Computed values

[r²SCAN] TiIr₄Zn₃ [I4/mmm, tetragonal]: D(EF) with spin-orbit interaction = 0.36 per eV per atom, cohesive energy with SOC = 4.82 eV atom⁻¹
[r²SCAN] Pt3Ag2Au [P-3m1]: D(EF) with spin-orbit interaction = 0.43 per eV per atom
[r²SCAN] Sr₂Pt₇Ga₁₂ [P-6, hexagonal]: D(EF) with spin-orbit interaction = 0.28 per eV per atom
[r²SCAN] Ir₂PtGe₄ [C2/m, monoclinic]: D(EF) with spin-orbit interaction = 0.25 per eV per atom
[r2SCAN+rVV10] MgMo₆Te₆ [C2/m, monoclinic]: D(EF) with spin-orbit interaction = 0.15 per eV per atom
[r²SCAN] HfNiCu [I4mm]: D(EF) with spin-orbit interaction = 0.36 per eV per atom, cohesive energy with SOC = 5.16 eV atom⁻¹
[r²SCAN] Rh3Pb2S2 [R-3m]: D(EF) with spin-orbit interaction = 0.53 per eV per atom
[r²SCAN] Ta₂Ga₃ [C2/m, monoclinic]: D(EF) with spin-orbit interaction = 0.39 per eV per atom
[r2SCAN+rVV10] Nb₂Te [P4/nmm, tetragonal]: D(EF) with spin-orbit interaction = 0.77 per eV per atom
[r²SCAN] Ce₂PaS₆ [Immm, orthorhombic]: D(EF) with spin-orbit interaction = 0.67 per eV per atom
[r²SCAN] Hf₃Ga₄ [Cmcm, orthorhombic]: D(EF) with spin-orbit interaction = 0.44 per eV per atom
[r²SCAN] YNi₄Sn₆ [I-42m, tetragonal]: D(EF) with spin-orbit interaction = 0.46 per eV per atom
[r²SCAN] Ca₅Pd₂Au₂ [Cmce, orthorhombic]: D(EF) with spin-orbit interaction = 0.49 per eV per atom
[r²SCAN] Ba₂CaBiO₅ [Cmc2₁, orthorhombic]: D(EF) with spin-orbit interaction = 0.10 per eV per atom
[r2SCAN+rVV10] Ba₃Zn₂Sb₄ [C2/m, monoclinic]: D(EF) with spin-orbit interaction = 0.33 per eV per atom
[r²SCAN] Ti₈PdSi₂Bi₄ [I-42m, tetragonal]: D(EF) with spin-orbit interaction = 0.73 per eV per atom
[r²SCAN] UIr₃B₂ [P6/mmm, hexagonal]: D(EF) with spin-orbit interaction = 0.44 per eV per atom
[r²SCAN] SrAuZn2In [I4mm]: D(EF) with spin-orbit interaction = 0.49 per eV per atom
[r²SCAN] In₇Sn₃Bi₂ [P2/m, monoclinic]: D(EF) with spin-orbit interaction = 0.44 per eV per atom
[r²SCAN] Pd3Au4Zn [C2/m]: D(EF) with spin-orbit interaction = 0.37 per eV per atom
[r²SCAN] NbMn₂Pt₃ [P4/mmm, tetragonal]: D(EF) with spin-orbit interaction = 0.25 per eV per atom, cohesive energy with SOC = 5.43 eV atom⁻¹
[r²SCAN] Ba₂Pt₆ZnSn [C2/m, monoclinic]: D(EF) with spin-orbit interaction = 0.30 per eV per atom
[r²SCAN] Mg₃In₃Sn [P6₃/m, hexagonal]: D(EF) with spin-orbit interaction = 0.45 per eV per atom
[r²SCAN] Hf₃Mn₂Pd [P4/mmm, tetragonal]: D(EF) with spin-orbit interaction = 0.33 per eV per atom
[r2SCAN+rVV10] Sc5Sb4Te [I4/m]: D(EF) with spin-orbit interaction = 0.26 per eV per atom
[r²SCAN] SrAu₄Zn₆ [P-6m2, hexagonal]: D(EF) with spin-orbit interaction = 0.37 per eV per atom
[r²SCAN] MgPtZn₂ [Pmmn, orthorhombic]: D(EF) with spin-orbit interaction = 0.28 per eV per atom, cohesive energy with SOC = 2.96 eV atom⁻¹
[r²SCAN] Nb₂RhIr₃ [Cmmm, orthorhombic]: D(EF) with spin-orbit interaction = 0.49 per eV per atom, cohesive energy with SOC = 6.81 eV atom⁻¹
[r²SCAN] Zr3PtO [Cmcm]: D(EF) with spin-orbit interaction = 0.53 per eV per atom, cohesive energy with SOC = 6.64 eV atom⁻¹
[r²SCAN] ordered Hf₂In₂.₅Al₀.₅ [P4/m, tetragonal]: D(EF) with spin-orbit interaction = 0.48 per eV per atom
[r²SCAN] PbBiMnO6 [P-31c]: D(EF) with spin-orbit interaction = 0.24 per eV per atom
[r²SCAN] BaPtSn2 [R-3m]: D(EF) with spin-orbit interaction = 0.35 per eV per atom